| crystal | space group | functional | result |
|---|---|---|---|
| TlAgCu2Br4 | #23 | r2SCAN+rVV10 | distance to the convex hull 57 meV atom⁻¹; atomisation energy per atom 2.94 eV/atom; theoretical density 5.78 g/cm³; heat of formation with spin-orbit effects included -0.447 eV/atom |
| Mg2Hg2OF6 | #227 | r2SCAN meta-GGA | distance to the convex hull 0.0 meV atom⁻¹; atomisation energy per atom 3.79 eV/atom; theoretical density 7.03 g/cm³; heat of formation with spin-orbit effects included -2.644 eV/atom |
| Ba3Bi2S7 | #12 | r2SCAN+rVV10 | distance to the convex hull 0.0 meV atom⁻¹; atomisation energy per atom 4.24 eV/atom; theoretical density 5.05 g/cm³; heat of formation with spin-orbit effects included -1.423 eV/atom |
| RbHgCrF6 | #149 | r2SCAN+U | distance to the convex hull 23 meV atom⁻¹; theoretical density 4.54 g/cm³; heat of formation with spin-orbit effects included -2.584 eV/atom |